DD-RSH-CAM run on In6P5As (space group Pmm2) finished: theoretical band gap = 1.10 eV
DFT-r2SCAN run on TaNb4W4 (space group I4/mmm) finished: Im ε_inter at ħω = 0.5 eV = 87, Im ε_inter at ħω = 0.75 eV = 45, Im ε_inter at ħω = 1 eV = 38, Im ε_inter at ħω = 1.25 eV = 27, Im ε_inter at ħω = 1.5 eV = 23, Im ε_inter at ħω = 2 eV = 23
DFT-r2SCAN run on TmPt3 (space group Pm-3m) finished: CIE L* = 79, a* value = -4, CIE b* = -9, chroma in the CIE L*a*b* colour space = 10
HLE17 run on BP (space group P63/mmc), +0.75% biaxial strain in the (0001) plane (remark: doubtful) finished: conduction-band effective mass = 0.34 m₀; vs measured: unstrained BP (zincblende, F-43m): electron mass = 0.67 m_e (300 K)
r2SCAN+rVV10 run on Fm-3m YB12(111) on Fd-3m LaRh2(111) finished: work of separation (WoS) = 4.43 J/m2, minimum atom–atom distance between film and substrate = 2.33 angstrom, contact potential difference Φ(YB12) − Φ(LaRh2) = 2.81 eV
DFT-r2SCAN run on Au4Zn3 (space group Im-3m) finished: R at λ = 450 nm = 79 %, R at λ = 550 nm = 87 %, R at λ = 633 nm = 87 %, R at λ = 650 nm = 86 %
r2SCAN+rVV10 run on NaMgSb (space group P4/nmm), at T = 300 K finished: 50% thermal conductivity accumulation frequency = 45 cm^-1, 90% thermal conductivity accumulation frequency = 226 cm^-1
r2SCAN+rVV10 run on Pm-3m TbHg(100) on P-3m1 Er2O2Se(01-11) (remark: this method failed a lab check: work of separation) finished: work of separation (WoS) = 1.68 J/m2
DFT-r2SCAN run on ScGeTaO6 (space group P4_2nm) finished: rms atomic displacement of scandium per Cartesian direction at 0 K = 0.041 angstrom, rms atomic displacement of germanium per Cartesian direction at 0 K = 0.033 angstrom, rms atomic displacement of tantalum per Cartesian direction at 0 K = 0.027 angstrom, rms atomic displacement of oxygen per Cartesian direction at 0 K = 0.052 angstrom
r2SCAN+U run on Rb2Ni(H2P2O7)2·2H2O (space group P-1) finished: effective valence band density of states (300 K) = 9e+20 per cm³, spacing between the uppermost valence band and the next one of like spin = 0.01 eV, magnitude of the VBM offset between spin channels = 0.00 eV
r2SCAN+D3(BJ) run on C2H6Hg (space group P2_1/c) finished: conduction-band effective mass = 0.84 m₀
DFT-r2SCAN run on Zr2PdAl (space group P4/mmm) finished: density of electronic states g(E) within roughly 0.2 eV on either side of the Fermi level = 0.699 states/eV per atom